First-principles data

With DFT-r2SCAN, we obtain for magnesium sulphate (I4₁/amd) a conventional cell volume of 241.2 Å³ and a number of formula units Z of 4.

With optB88-vdW, we obtain for antifluorite lithium sulphide a conventional cell volume (12 atoms) of 185.7 Å³.

With DFT-r2SCAN, we obtain for LaCuP (P6₃/mmc) a unit cell volume (Z = 2) of 120.1 Å³.

Calculations on BiAsO4 (I41/a) with PET-OMat-S (machine-learned potential) yield a unit cell volume (24 atoms) of 314.5 Å³ and a volume per atom of 13.11 Å³.

With DFT-r2SCAN, we obtain for ScCr₂Co (P4mm) a unit cell volume (Z = 4) of 230.9 Å³.

Calculations on AgCu₂Al₆ (P2/m) with PET-OMAD-S (machine-learned potential) yield a unit cell volume (Z = 1) of 152.2 Å³.

Calculations on Rb₄Pt₂S₂TeSe (Cm) with DFT-PBEsol yield a cell volume of 570.8 Å³ and a number of formula units Z of 2.

With MACE-MPA-0 (machine-learned potential), we obtain for In₅GaN₅As (P3m1) a unit cell volume of 204.9 Å³ and a number of formula units Z of 1.

Calculations on Pt₄Pd₄Zn (I4/mmm) with PET-OMAD-S (machine-learned potential) yield a volume of the conventional unit cell of 262.7 Å³, a number of formula units Z of 2 and a volume per atom of 14.59 Å³.

With MACE-MPA-0 (machine-learned potential), we obtain for Y₂Sc (Cmcm) a volume of the unit cell (Z = 4) of 358.9 Å³.

Calculations on A-type Lu2O3 (P-3m1) with DFT-PBE yield a unit-cell volume (5 atoms) of 65.60 Å³.

Calculations on MgPt₂In (P4/mmm) with r2SCAN+SOC yield a unit-cell volume of 65.85 Å³, a number of atoms in the cell of 4 and a volume per atom of 16.46 Å³.

With r2SCAN+U, we obtain for LiCuNiF6 (P42nm) a conventional cell volume (18 atoms) of 187.6 Å³.

Calculations on Cs₂Rb₂BeAsP (R3m) with DFT-PBEsol yield a cell volume V (hexagonal axes) of 804.0 Å³, a number of formula units Z of 3 and a volume per atom of 38.29 Å³.

With DFT-r2SCAN, we obtain for Cu4Cl2IBr (I-4) a unit cell volume (16 atoms) of 351.6 Å³.

With DFT-r2SCAN, we obtain for SrCaSn2O6 (R3) a unit cell volume (hexagonal axes, 30 atoms) of 419.7 Å³.

With PET-OMat-S (machine-learned potential), we obtain for Co₂NbSi₂ (Fmmm) a volume of the unit cell (Z = 4) of 257.4 Å³ and a volume per atom of 12.87 Å³.

With PET-OMAD-S (machine-learned potential), we obtain for Ga₅NP₂As₂ (R3m) a conventional cell volume (hexagonal axes, Z = 3) of 578.1 Å³.

With DFT-PBEsol, we obtain for BaCaAu2Zn2 (P-3m1) a cell volume V (6 atoms) of 142.0 Å³.

With r2SCAN+rVV10, we obtain for rubidium telluride (Fddd) a volume of the conventional unit cell of 990.2 Å³, a number of atoms in the cell of 24 and a volume per atom of 41.26 Å³.

Calculations on LaCo₂Zn (Pmma) with DFT-r2SCAN yield a volume of the unit cell of 144.1 Å³, a number of atoms in the cell of 8 and a volume per atom of 18.01 Å³.

Calculations on ScPt2Al (Fm-3m) with DFT-r2SCAN yield a unit cell volume of 255.8 Å³ and a number of formula units Z of 4.

With DFT-PBEsol, we obtain for Cs₂TeCl₄Br₂ (I4/mmm) a volume of the conventional unit cell (Z = 2) of 595.1 Å³.

Calculations on Ta₃Ir (Pm3̄n) with MACE-MPA-0 (machine-learned potential) yield a volume of the unit cell of 135.9 Å³ and a number of formula units Z of 2.

With DFT-PBEsol, we obtain for B2 BeCo a volume of the conventional unit cell of 16.88 Å³ and a number of atoms in the cell of 2.

With MS2, we obtain for half-Heusler MnNiSb a volume of the unit cell (Z = 4) of 200.4 Å³.

Calculations on CsCl-type CsBr (Pm-3m) with AM05 yield a cell volume V of 81.95 Å³, a number of atoms in the cell of 2 and a volume per atom of 40.97 Å³.

Calculations on Ca₂BN₂ (R3̄m) with DFT-PBEsol yield a cell volume V (hexagonal axes) of 304.8 Å³ and a number of formula units Z of 3.

Calculations on α-sodium ferrite (R3̄m) with r2SCAN+U+rVV10 yield a volume of the conventional unit cell (hexagonal axes) of 126.1 Å³ and a number of formula units Z of 3.

Calculations on Sc3N2 (P-3m1) with DFT-r2SCAN yield a volume of the conventional unit cell (Z = 1) of 70.70 Å³.

With r2SCAN+rVV10, we obtain for WO3 (Pnma) a unit cell volume of 196.0 Å³, a number of atoms in the cell of 16 and a volume per atom of 12.25 Å³.

With PET-OMat-S (machine-learned potential), we obtain for Fe3Au3O8 (R32) a volume of the unit cell (hexagonal axes, Z = 3) of 544.5 Å³.